We ran r²SCAN+D4 on trigonal SbTe2 (#164) and found that its exfoliation energy is 20.6 meV/Å^2 and its exfoliation energy excluding the vdW contribution is 6.49 meV/Å^2.
When 1T-CrS2 is calculated with r²SCAN+rVV10, the exfoliation energy is 31.25 meV/Å^2.
When trigonal hafnium telluride HfTe8 (#162) is calculated with r²SCAN+rVV10, the exfoliation energy is 18.8 meV/Å^2 and the exfoliation energy excluding the vdW contribution is 4.8 meV/Å^2.
We ran r²SCAN+rVV10 on rhombohedral Ba-Mg-Au compound Ba2MgAu (#160) and found that its exfoliation energy is 32.7 meV/Å^2, its exfoliation energy per atom is 160 meV per atom, its monolayer DOS at E_F is 0.94 per eV per atom, its work function of the layer is 2.48 eV and its layer thickness between outermost atomic planes is 4.35 Å.
When 2H-NbS2 is calculated with r²SCAN+rVV10, the exfoliation energy is 22.88 meV/Å^2.
When orthorhombic indium chromium selenide InCrSe3 (#36) is calculated with r²SCAN+rVV10, the exfoliation energy is 20.2 meV/Å^2, the exfoliation energy per atom is 51 meV per atom, the vacuum level difference between the two sides of the monolayer is 0.03 eV and the layer thickness between outermost atomic planes is 7.01 Å.
When monoclinic GdAt2Cl (#12) is calculated with r²SCAN+rVV10, the exfoliation energy is 9.4 meV/Å^2, the exfoliation energy per atom is 57 meV per atom, the interlayer binding energy for an energetically more favourable stacking is 9.9 meV/Å^2 and the depth of the monolayer valence band maximum below the vacuum level is 6.42 eV.
When dehydroxylated pyrophyllite (Al2Si4O11) (#2) is calculated with r²SCAN+rVV10, the exfoliation energy is 15.0 meV/Å^2.
When orthorhombic scandium selenide ScSe (#63) is calculated with r²SCAN+rVV10, the exfoliation energy is 21.5 meV/Å^2, the exfoliation energy per atom is 74 meV per atom, the interlayer binding energy for an energetically more favourable stacking is 42.8 meV/Å^2, the monolayer DOS at E_F is 0.47 per eV per atom and the work function of the layer is 3.56 eV.
When orthorhombic titanium telluride TiTe5 (#63) is calculated with r²SCAN+D4, the exfoliation energy is 14.38 meV/Å^2.
We ran r²SCAN+rVV10 on rhombohedral Ce2SiBr2 (#166) and found that its exfoliation energy is 12.2 meV/Å^2, its exfoliation energy per atom is 40 meV per atom, its depth of the monolayer valence band maximum below the vacuum level is 4.52 eV and its monolayer electron affinity is 4.37 eV.
We ran r²SCAN+rVV10 on monoclinic tantalum nickel sulfide Ta2NiS6 (#12) and found that its exfoliation energy is 21.5 meV/Å^2, its exfoliation energy per atom is 69 meV per atom, its monolayer DOS at E_F is 0.14 per eV per atom, its band overlap energy of an isolated layer is 0.22 eV and its work function of the layer is 5.74 eV.
When trigonal La2SbI2 (#164) is calculated with vdW-DF3-opt2, the exfoliation energy is 13.75 meV/Å^2.
We ran r²SCAN+rVV10 on tetragonal Pd5SbSe2 (#139) and found that its exfoliation energy is 33.0 meV/Å^2, its exfoliation energy per atom is 68 meV per atom, its monolayer DOS at E_F is 0.51 per eV per atom, its work function of the layer is 4.97 eV and its layer thickness between outermost atomic planes is 6.76 Å.
When HfHTeCl (R3m) is calculated with r²SCAN+rVV10, the exfoliation energy is 17.6 meV/Å^2, the exfoliation energy per atom is 49 meV per atom, the vacuum level difference between the two sides of the monolayer is 0.73 eV and the layer thickness between outermost atomic planes is 3.69 Å.
We ran r²SCAN+rVV10 on trigonal hafnium zirconium sulfide HfZr2S6 (#162) and found that its exfoliation energy is 18.2 meV/Å^2.
When triclinic PtSe2F (#2) is calculated with r²SCAN+rVV10, the exfoliation energy is 24.0 meV/Å^2, the exfoliation energy per atom is 74 meV per atom and the depth of the monolayer valence band maximum below the vacuum level is 6.71 eV.
We ran r²SCAN+U+rVV10 on triclinic Fe9Si13O38H9N (#1) and found that its exfoliation energy is 7.8 meV/Å^2 and its exfoliation energy excluding the vdW contribution is 1.7 meV/Å^2.
We ran r²SCAN+rVV10 on hexagonal aluminum telluride AlTe (#187) and found that its exfoliation energy is 13.9 meV/Å^2, its exfoliation energy per atom is 50 meV per atom and its depth of the monolayer valence band maximum below the vacuum level is 5.58 eV.
When monoclinic Sb3Se4 (#12) is calculated with r²SCAN+D4, the exfoliation energy is 15.4 meV/Å^2 and the exfoliation energy excluding the vdW contribution is 4.3 meV/Å^2.
We ran r²SCAN+rVV10 on orthorhombic DySBr (#59) (remark: 4f levels left out) and found that its exfoliation energy is 13.3 meV/Å^2, its exfoliation energy per atom is 48 meV per atom, its depth of the monolayer valence band maximum below the vacuum level is 7.12 eV, its monolayer electron affinity is 3.80 eV and its layer thickness between outermost atomic planes is 6.20 Å.
When monoclinic mercury rhenium oxide HgReO4 (#14) is calculated with r²SCAN+rVV10, the exfoliation energy is 36.1 meV/Å^2, the exfoliation energy per atom is 116 meV per atom and the exfoliation energy of the unrelaxed monolayer is 44.3 meV/Å^2.
When CeHIBr (P-3m1) is calculated with r²SCAN+rVV10, the exfoliation energy is 13.4 meV/Å^2, the exfoliation energy per atom is 49 meV per atom, the layer thickness between outermost atomic planes is 4.11 Å, the monolayer strain on release from the crystal is 0.0 %, the basal spacing of the crystal is 7.36 Å and the closest atomic contact between neighboring layers is 3.87 Å.
When triclinic LiC5H3O4N2·H2O (#1) is calculated with r²SCAN+rVV10, the exfoliation energy is 28.3 meV/Å^2, the exfoliation energy per atom is 85 meV per atom, the vacuum level difference between the two sides of the monolayer is 0.80 eV, the layer thickness between outermost atomic planes is 2.83 Å and the basal spacing of the crystal is 3.04 Å.